Computed values

- HfZrO4 in Pc, La on Hf's site next to Si on Hf's site, an ordered alloy: HSE06 (remark: La_Hf–Si_Hf(-1) can rearrange into a lower defect) (0/−) thermodynamic transition level above the valence band edge 1.13 eV, (0/−) thermodynamic transition level below the conduction band edge 4.45 eV
- In2AlSb3 in I-4m2, C_Sb defect, 4f position, fractional coordinates 0, 0.5, 0.58: r2SCAN+rVV10 with HSE06 band edges (0/−) thermodynamic transition level above the valence band edge 0.02 eV, (0/−) thermodynamic transition level below the conduction band edge 0.91 eV
- BaHgSe2 in Pmc21, Hg_Ba defect, position 2a, x/a = 0, y/b = 0.39, z/c = 0.32: r2SCAN+rVV10 with HSE06 band edges (2+/0) thermodynamic transition level above the valence band edge 0.01 eV, (2+/0) thermodynamic transition level below the conduction band edge 1.56 eV, (0/−) thermodynamic transition level above the valence band edge 1.36 eV, (0/−) thermodynamic transition level below the conduction band edge 0.20 eV, (−/2−) thermodynamic transition level above the valence band edge 1.37 eV, (−/2−) thermodynamic transition level below the conduction band edge 0.20 eV
- zinc-blende BP in F-43m, Li_i defect: HSE06 (+/0) thermodynamic transition level above the valence band edge 1.91 eV, (+/0) thermodynamic transition level below the conduction band edge 0.06 eV
- CaTi2O5 in Pbam, Ti_i defect: HSE06 (4+/3+) thermodynamic transition level above the valence band edge 2.68 eV, (4+/3+) thermodynamic transition level below the conduction band edge 1.61 eV, (3+/2+) thermodynamic transition level above the valence band edge 3.39 eV, (3+/2+) thermodynamic transition level below the conduction band edge 0.90 eV
- CaSc2TiO6 in R3, La on Ca's site: r2SCAN with HSE06 band edges (remark: further charges may be stable) (+/0) thermodynamic transition level above the valence band edge 4.18 eV, (+/0) thermodynamic transition level below the conduction band edge 1.02 eV
- SrGe2P2 in P42mc, C on P's site: r2SCAN with HSE06 band edges (0/−) thermodynamic transition level above the valence band edge 0.01 eV, (0/−) thermodynamic transition level below the conduction band edge 1.11 eV
- kesterite Ag2ZnGeSe4, F_Se defect: r2SCAN with HSE06 band edges (+/−) thermodynamic transition level above the valence band edge 0.95 eV, (+/−) thermodynamic transition level below the conduction band edge 0.31 eV
- Cu2ZnGeSe2S2 in Pmn21, Sb on Ge's site: r2SCAN with HSE06 band edges (+/0) thermodynamic transition level above the valence band edge 0.61 eV, (+/0) thermodynamic transition level below the conduction band edge 0.84 eV, (0/−) thermodynamic transition level above the valence band edge 1.08 eV, (0/−) thermodynamic transition level below the conduction band edge 0.37 eV
- a-HfO2, Mn_Hf defect, site average: HSE06 (remark: this method failed its lab check; a learned potential made the glass) (+/0) thermodynamic transition level above the valence band edge 1.23 eV, (+/0) thermodynamic transition level below the conduction band edge 4.39 eV, (0/−) thermodynamic transition level above the valence band edge 1.68 eV, (0/−) thermodynamic transition level below the conduction band edge 3.93 eV, (−/2−) thermodynamic transition level above the valence band edge 2.83 eV, (−/2−) thermodynamic transition level below the conduction band edge 2.78 eV
- 21R-SiC, Vac_C defect, position 3a, x/a = 0, y/b = 0, z/c = 0.13: HSE06 (2+/+) thermodynamic transition level above the valence band edge 1.75 eV, (2+/+) thermodynamic transition level below the conduction band edge 0.99 eV, (+/0) thermodynamic transition level above the valence band edge 1.96 eV, (+/0) thermodynamic transition level below the conduction band edge 0.78 eV
- gamma-InSe in R3m, interstitial H: HSE06 (+/−) thermodynamic transition level above the valence band edge 0.80 eV, (+/−) thermodynamic transition level below the conduction band edge 0.35 eV
- SrYF5 in C2/c, Li_Sr defect: r2SCAN with HSE06 band edges (remark: further charges may be stable) (0/−) thermodynamic transition level above the valence band edge 2.49 eV, (0/−) thermodynamic transition level below the conduction band edge 7.00 eV
- MgCd3Se4 in P-43m, Li_Mg defect: r2SCAN+rVV10 with HSE06 band edges (remark: further charges may be stable) (0/−) thermodynamic transition level above the valence band edge 0.38 eV, (0/−) thermodynamic transition level below the conduction band edge 1.66 eV
- spinel ZnSc2S4, S_i defect: HSE06 (2+/+) thermodynamic transition level above the valence band edge 0.37 eV, (2+/+) thermodynamic transition level below the conduction band edge 1.20 eV, (+/0) thermodynamic transition level above the valence band edge 0.40 eV, (+/0) thermodynamic transition level below the conduction band edge 1.17 eV
- MgSn2O5 in Cmcm, N_O defect, Wyckoff site 8f, x = 0, y = 0.31, z = 0.06: r2SCAN with HSE06 band edges (+/0) thermodynamic transition level above the valence band edge 0.13 eV, (+/0) thermodynamic transition level below the conduction band edge 3.47 eV, (0/−) thermodynamic transition level above the valence band edge 2.12 eV, (0/−) thermodynamic transition level below the conduction band edge 1.48 eV
- Ag2Mo2O7 in P-1, Fe on Mo's site, site 2i at 0.33 0.32 0.75: r2SCAN with HSE06 band edges (−/2−) thermodynamic transition level above the valence band edge 2.07 eV, (2−/3−) thermodynamic transition level above the valence band edge 2.45 eV
- LiSbF6 in R-3, H_i defect: HSE06 (+/0) thermodynamic transition level above the valence band edge 5.94 eV, (+/0) thermodynamic transition level below the conduction band edge 1.83 eV, (0/−) thermodynamic transition level above the valence band edge 6.29 eV, (0/−) thermodynamic transition level below the conduction band edge 1.47 eV
- 2H-WSe2 in P63/mmc, Ta_W-Vac_W: HSE06 (remark: Ta_W–v_W(-3) may not be converged) (2−/3−) thermodynamic transition level above the valence band edge 1.28 eV, (2−/3−) thermodynamic transition level below the conduction band edge 0.17 eV
- bixbyite In2O3 in Ia-3, vacancy of In next to interstitial H: HSE06 (remark: the host may rearrange around v_In–H_i(+1)) (+/2−) thermodynamic transition level above the valence band edge 1.67 eV, (+/2−) thermodynamic transition level below the conduction band edge 0.93 eV
- BeZnSn2As4 in I-4, Zn vacancy: r2SCAN with HSE06 band edges (remark: further charges may be stable) (2+/+) thermodynamic transition level above the valence band edge 0.02 eV, (2+/+) thermodynamic transition level below the conduction band edge 1.13 eV, (+/0) thermodynamic transition level above the valence band edge 0.27 eV, (+/0) thermodynamic transition level below the conduction band edge 0.88 eV, (0/2−) thermodynamic transition level above the valence band edge 0.29 eV, (0/2−) thermodynamic transition level below the conduction band edge 0.86 eV
- KBOF2 in P21/c, Vac_O defect, 4e site (0.14, 0.24, 0.63): r2SCAN with HSE06 band edges (remark: further charges may be stable) (2+/0) thermodynamic transition level above the valence band edge 3.25 eV, (2+/0) thermodynamic transition level below the conduction band edge 4.86 eV
- silver nitrate in R3c, Ho substituting for Ag: r2SCAN with HSE06 band edges (remark: further charges may be stable; 4f levels left out) (2+/+) thermodynamic transition level above the valence band edge 1.83 eV, (2+/+) thermodynamic transition level below the conduction band edge 1.75 eV, (+/0) thermodynamic transition level above the valence band edge 3.51 eV, (+/0) thermodynamic transition level below the conduction band edge 0.07 eV
- beta-Cs2SO4, O_i defect: r2SCAN with HSE06 band edges (+/0) thermodynamic transition level above the valence band edge 1.15 eV, (+/0) thermodynamic transition level below the conduction band edge 5.87 eV, (0/−) thermodynamic transition level above the valence band edge 3.23 eV, (0/−) thermodynamic transition level below the conduction band edge 3.78 eV, (−/2−) thermodynamic transition level above the valence band edge 6.26 eV, (−/2−) thermodynamic transition level below the conduction band edge 0.76 eV